Simulation summary

r2SCAN+rVV10 shifted to the HSE06 gap gives BaGaAlS4 [P4/nbm, #125] a photon energy hν at the 1 per micron onset of direct absorption of 4.46 eV, a calculated absorption edge offset above Eg of 0.64 eV, a photon energy hν at the 10 per micron onset of direct absorption of 4.82 eV, an α_direct at λ = 589 nm of 0.00 per μm and a maximum theoretical PV efficiency for a 0.5-micrometer-thick absorber (direct absorption only) of 0.0 %.